ScMg2Zn (I4/mmm) was studied in DFT (r2SCAN), where its elastic stiffness constant C$_{11}$ equals 98.2 GPa, its elastic stiffness constant C$_{12}$ equals 25.2 GPa, its elastic stiffness constant C$_{13}$ equals 44.3 GPa, its elastic stiffness constant C$_{33}$ equals 72.9 GPa, its elastic stiffness constant C$_{44}$ equals 55.8 GPa and its elastic stiffness constant C$_{66}$ equals 39.5 GPa.